crystal	symmetry	case	functional	remark	result
Ba5 Sn1 Te6	C2/m	Te antisite on the Sn site (Te(Sn)), at the chemical potential limit most favorable to the defect	r2SCAN+rVV10 with HSE06 band edges	further charges may be stable	charge-state +2 formation energy (EF at the VB maximum) -0.15 eV; charge-state +1 formation energy (EF at the VB maximum) 0.74 eV; charge-state 0 formation energy (EF at the VB maximum) 1.56 eV; charge-state -1 formation energy (EF at the VB maximum) 2.60 eV; charge-state -2 formation energy (EF at the VB maximum) 3.65 eV
beta-Ga2O3	C2/m	C on O's site, site 4i at 0.5 0 0.76, in the growth that favours it most	r2SCAN with HSE06 band edges	further charges may be stable	charge-state +2 formation energy (EF at the VB maximum) -0.25 eV; charge-state +1 formation energy (EF at the VB maximum) 1.57 eV; charge-state 0 formation energy (EF at the VB maximum) 3.52 eV; charge-state -1 formation energy (EF at the VB maximum) 6.95 eV
orthorhombic Sb2Se3	Pnma	Co on the Sb site (Co(Sb)), growth environment most conducive to this defect, lattice site 4c (0.36, 0.25, 0.96)	r2SCAN+rVV10 with HSE06 band edges	-	charge-state +2 formation energy (EF at the VB maximum) 1.12 eV; charge-state +1 formation energy (EF at the VB maximum) 1.09 eV; charge-state 0 formation energy (EF at the VB maximum) 1.21 eV; charge-state -1 formation energy (EF at the VB maximum) 1.67 eV; charge-state -2 formation energy (EF at the VB maximum) 3.02 eV; charge-state -3 formation energy (EF at the VB maximum) 4.42 eV
F6 Rb2 Th1	P-62m	O on the F site (O(F)), Wyckoff position 3f (0.22, 0, 0), growth conditions most favorable for the defect	r2SCAN with HSE06 band edges	-	charge-state 0 formation energy (EF at the VB maximum) 1.65 eV; charge-state -1 formation energy (EF at the VB maximum) 5.56 eV